First-principles data

UNiAs2 (P4/nmm) | r²SCAN | U 6d contribution to N(E$_{F}$) in states per eV per U atom: 0.23 | U 5f contribution to N(E$_{F}$) in states per eV per U atom: 1.13 | Ni 3d contribution to N(E$_{F}$) in states per eV per Ni atom: 0.53 | As 4s contribution to N(E$_{F}$) in states per eV per As atom: 0.010 | As 4p contribution to N(E$_{F}$) in states per eV per As atom: 0.18
AgBaMg$_{2}$ (R3m) | r²SCAN | Ba 5d contribution to N(E$_{F}$) in states per eV per Ba atom: 0.94 | Ag 4d contribution to N(E$_{F}$) in states per eV per Ag atom: 0.029
CaPtSr$_{3}$ (C2/c) | r²SCAN+rVV10 | Sr 4d contribution to N(E$_{F}$) in states per eV per Sr atom: 0.53 | Ca 3d contribution to N(E$_{F}$) in states per eV per Ca atom: 0.30 | Pt 5d contribution to N(E$_{F}$) in states per eV per Pt atom: 0.040
FeCuZn4 (Cmmm) | r²SCAN | Fe 3d contribution to N(E$_{F}$) in states per eV per Fe atom: 0.71 | Cu 3d contribution to N(E$_{F}$) in states per eV per Cu atom: 0.084 | Zn 3d contribution to N(E$_{F}$) in states per eV per Zn atom: 0.008
MgOSc$_{3}$ (Pmmm) | r²SCAN | Sc 3d contribution to N(E$_{F}$) in states per eV per Sc atom: 0.92 | O 2p contribution to N(E$_{F}$) in states per eV per O atom: 0.042
AsGe$_{3}$La$_{2}$Rh$_{4}$ (P$\bar{4}$m2) | r²SCAN | As 4p contribution to N(E$_{F}$) in states per eV per As atom: 0.17
AlLaPt (Pnma) | r²SCAN | La 5d contribution to N(E$_{F}$) in states per eV per La atom: 0.58 | La 4f contribution to N(E$_{F}$) in states per eV per La atom: 0.067 | Pt 5d contribution to N(E$_{F}$) in states per eV per Pt atom: 0.12 | Al 3p contribution to N(E$_{F}$) in states per eV per Al atom: 0.32
Al$_{6}$Sc$_{5}$Ti (Immm) | r²SCAN | Sc 3d contribution to N(E$_{F}$) in states per eV per Sc atom: 0.60 | Ti 3d contribution to N(E$_{F}$) in states per eV per Ti atom: 1.02 | Al 3p contribution to N(E$_{F}$) in states per eV per Al atom: 0.098
LaFeSi2 (Pnma) | r²SCAN | La 5d contribution to N(E$_{F}$) in states per eV per La atom: 0.41 | La 4f contribution to N(E$_{F}$) in states per eV per La atom: 0.075 | Fe 3d contribution to N(E$_{F}$) in states per eV per Fe atom: 0.94 | Si 3p contribution to N(E$_{F}$) in states per eV per Si atom: 0.17
FeGaNiRh (F$\bar{4}$3m) | r²SCAN | Fe 3d contribution to N(E$_{F}$) in states per eV per Fe atom: 1.22 | Ni 3d contribution to N(E$_{F}$) in states per eV per Ni atom: 1.37 | Rh 4d contribution to N(E$_{F}$) in states per eV per Rh atom: 0.72 | Ga 4s contribution to N(E$_{F}$) in states per eV per Ga atom: 0.040 | Ga 4p contribution to N(E$_{F}$) in states per eV per Ga atom: 0.34
CaHfO$_{6}$Ru (P$\bar{3}$1c) | r²SCAN | Ca 3d contribution to N(E$_{F}$) in states per eV per Ca atom: 0.043 | Hf 5d contribution to N(E$_{F}$) in states per eV per Hf atom: 0.054 | Ru 4d contribution to N(E$_{F}$) in states per eV per Ru atom: 1.51 | O 2p contribution to N(E$_{F}$) in states per eV per O atom: 0.42
GaNbRu (P6$_{3}$/mmc) | r²SCAN | Nb 4d contribution to N(E$_{F}$) in states per eV per Nb atom: 0.59 | Ru 4d contribution to N(E$_{F}$) in states per eV per Ru atom: 0.78 | Ga 4s contribution to N(E$_{F}$) in states per eV per Ga atom: 0.008 | Ga 4p contribution to N(E$_{F}$) in states per eV per Ga atom: 0.14
NbRu$_{3}$Y$_{2}$ (Cmmm) | r²SCAN | Y 4d contribution to N(E$_{F}$) in states per eV per Y atom: 0.17 | Nb 4d contribution to N(E$_{F}$) in states per eV per Nb atom: 0.21 | Ru 4d contribution to N(E$_{F}$) in states per eV per Ru atom: 0.26
BaGe$_{2}$MgZn (I$\bar{4}$m2) | r²SCAN | Ba 5d contribution to N(E$_{F}$) in states per eV per Ba atom: 0.23 | Zn 3d contribution to N(E$_{F}$) in states per eV per Zn atom: 0.006 | Ge 4s contribution to N(E$_{F}$) in states per eV per Ge atom: 0.022 | Ge 4p contribution to N(E$_{F}$) in states per eV per Ge atom: 0.19
Ge$_{2}$La$_{4}$Te (I$\bar{4}$2d) | r²SCAN | La 5d contribution to N(E$_{F}$) in states per eV per La atom: 1.17 | La 4f contribution to N(E$_{F}$) in states per eV per La atom: 0.11 | Ge 4s contribution to N(E$_{F}$) in states per eV per Ge atom: 0.009 | Ge 4p contribution to N(E$_{F}$) in states per eV per Ge atom: 0.17 | Te 5s contribution to N(E$_{F}$) in states per eV per Te atom: 0.009 | Te 5p contribution to N(E$_{F}$) in states per eV per Te atom: 0.082
C$_{2}$CuEuO$_{6}$ (C2/c) | r²SCAN+U | Eu 5d contribution to N(E$_{F}$) in states per eV per Eu atom: 0.032 | Eu 4f contribution to N(E$_{F}$) in states per eV per Eu atom: 3.55 | Cu 3d contribution to N(E$_{F}$) in states per eV per Cu atom: 2.12 | C 2p contribution to N(E$_{F}$) in states per eV per C atom: 0.021 | O 2p contribution to N(E$_{F}$) in states per eV per O atom: 0.14